Crystal; Space group; System; Method; Result
epsilon1-copper germanide; Pmmn; -; GGA-PBEsol; density of states within about 0.4 eV of the Fermi level 0.261 states/eV per atom
GePO3F; P21/c; 300 K; r2SCAN+rVV10; "median speed (heat carriers along the worst direction) 1.5 km/s; median lifetime (heat carriers along the worst direction) 7.5 ps"
WFeSi; Pnma; -; r2SCAN meta-GGA; "spin polarisation of a current along its best direction 11 %; largest altermagnetic splitting 0.50 eV; mean altermagnetic splitting 0.078 eV; lead of the best altermagnetic order over the best other 9.2 meV per magnetic atom"
Y7Au3; P63mc; -; r2SCAN meta-GGA; "electrons per atom (filled shells, Y 4d) 2.1; band centre from the Fermi level (filled shells, Y 4d) -1.48 eV; electrons per atom (filled shells, Au 5d) 9.5; band centre from the Fermi level (filled shells, Au 5d) -5.27 eV"
PdRuBr6; C2/m; -; r2SCAN+rVV10; "electron density of states mass 4.5 m_e; effective density of conduction states at 300 K 2.4e+20 per cm³; distance to the next conduction band of its spin 0.02 eV; hole mass 1.0 m_e; hole density of states mass 4.5 m_e; effective density of valence states at 300 K 2.4e+20 per cm³"
Pmmn Cu3Al(001) on Im-3m Cr(100); -; -; r2SCAN+rVV10; "work of separation 2.86 J/m²; shortest distance across 2.40 Å; contact potential 0.92 eV"
TaRu3; Pm-3m; -; r2SCAN meta-GGA; states at the Fermi level 1.02 per eV per atom
Co2TiSe3; P21/m; -; r2SCAN+rVV10; "exfoliation energy 20.9 meV/Å²; exfoliation energy 65 meV/atom; layer states at Fermi level 0.31 per eV per atom; layer work function 5.06 eV; layer net moment 3.8 μB per formula unit"